Calculated properties

We ran r2SCAN+U on GaCu5Ge5BO18 (P1) and found that its total spin moment is 0.00 μB per formula unit.
When Cs5HoTe4 (P-4m2) is calculated with DFT (PBE) (remark: 4f moments left out), the magnetic moment is 0.00 μB per formula unit.
We ran r2SCAN+U on Mn3WO6 (manganese tungsten oxide) (Ia-3) (remark: the magnetic order is undecided) and found that its net moment per formula unit is 5.0 μB.
We ran DFT-LDA on intermetallic RuCo3Ni (R3m) (remark: another spin order may be lower) and found that its magnetic moment is 4.90 μB per formula unit.
When LiBH4 (P-421m) is calculated with r2SCAN meta-GGA, the total spin moment per formula unit is 0.00 μB.
When intermetallic Fe3Ga2 (C2/m) is calculated with r2SCAN meta-GGA, the magnetic moment is 7.48 μB per formula unit.
When Mg2Zn7V6O24 (I-4) is calculated with HSE06 hybrid DFT, the net magnetic moment per formula unit is 0.00 μB.
We ran r2SCAN meta-GGA on MnAu7In2Sb2 (I4/mmm) and found that its magnetic moment per formula unit is 0.00 μB.
We ran r2SCAN+rVV10 on BaAgF4 (barium silver fluoride) (I4/mcm) and found that its total magnetic moment is 0.00 μB/formula unit.
When Ru2FeTa (Fm-3m) is calculated with r2SCAN meta-GGA, the total magnetic moment is 4.73 μB/formula unit.
When Li14MnFeO9 (lithium manganese iron oxide) (P1) is calculated with r2SCAN meta-GGA (remark: another spin order may be lower), the total magnetic moment is 9.0 μB/formula unit.
We ran r2SCAN meta-GGA on Ac4Si3 (I-43d) and found that its magnetic moment is 0.00 μB per formula unit.
We ran MS2 on stannite-type SnCoCu2S4 (remark: in its own antiferromagnetic order) and found that its magnetic moment is 0.00 μB/formula unit.
When CuAl2Se4O12 (P21/c) is calculated with r2SCAN+rVV10, the net moment is 0.00 μB/formula unit.
We ran PBE+U on FeVCrO4 (iron vanadium chromium oxide) (Imma) (remark: another spin order may be lower) and found that its net magnetic moment is 1.00 μB/formula unit.
We ran r2SCAN meta-GGA on HfCrSn2 (P4/nmm) and found that its magnetic moment per formula unit is 0.00 μB.
We ran r2SCAN+U on Co2AsO6 (C2/m) and found that its magnetic moment per formula unit is 0.00 μB.
When LaEuTi2O6 (P4/mmm) is calculated with DFT (PBEsol) (remark: another spin order may be lower), the magnetic moment per formula unit is 6.77 μB.
We ran r2SCAN meta-GGA on intermetallic MnCo5 (P-62m) and found that its net magnetic moment per formula unit is 12.53 μB.
We ran r2SCAN meta-GGA on Rb2EuC2O6 (R-3m) and found that its total magnetic moment is 7.00 μB per formula unit.
We ran r2SCAN+U on Na8Mn4O11 (sodium manganese oxide) (P1) and found that its net magnetic moment is 0.00 μB/formula unit.
When Sn2Cs3I2Cl5 (I4/mmm) is calculated with HSE06 hybrid DFT, the total spin moment per formula unit is 0.00 μB.
When SnLuSbO6 (P21/c) is calculated with r2SCAN meta-GGA, the magnetic moment is 0.00 μB/formula unit.
When FeBiLaScO6 (R3) is calculated with DFT (PBE) (remark: not the ground state), the net magnetic moment is 5.0 μB per formula unit.
We ran r2SCAN+U+rVV10 on cubic BAs and found that its total magnetic moment per formula unit is 0.00 μB.
When BaRh2Ge2 (barium rhodium germanide) (I4/mmm) is calculated with DFT (PBE), the total magnetic moment is 0.00 μB per formula unit.
We ran r2SCAN meta-GGA on intermetallic Gd2Zn17 (R-3m) and found that its magnetic moment is 0.00 μB/formula unit.
We ran r2SCAN+U on FrFe2Cl7 (Pnma) and found that its net magnetic moment per formula unit is 0.00 μB.
We ran r2SCAN meta-GGA on Cu2Ru3O8 (copper ruthenium oxide) (C2/m) and found that its total magnetic moment per formula unit is 0.00 μB.
We ran r2SCAN meta-GGA on MgHf4Ti7N12 (magnesium hafnium titanium nitride) (P2/m) and found that its magnetic moment is 0.00 μB per formula unit.
When LiScS2 (lithium scandium sulfide) (I41/amd) is calculated with r2SCAN meta-GGA, the magnetic moment is 0.00 μB per formula unit.
We ran r2SCAN meta-GGA on LiCa3Cu2As3 (lithium calcium copper arsenide) (Amm2) and found that its total magnetic moment per formula unit is 0.00 μB.